r²SCAN predicts that Mg8Ni2In [#12] has an unscreened Drude ħω_p of 4.99 eV, an unscreened plasma energy (minimum over polarisation directions) of 4.14 eV, a ħω of the lowest plasmon of 11.91 eV, a localised surface plasmon Q factor (−ε1/ε2) for 633 nm light of 0.66, a solar absorptance αs (opaque) of 27 % and a luminous transmittance of a 10 nm thick film of 17 %.